Simulation summary

Q: What does HSE06+D3 give for C3H2F6O4S2 (P21) (under 4 GPa)?
A: The d_max from S to its first coordination shell is 1.418 Å and the relative change in volume ΔV/V0 is -18.24 %.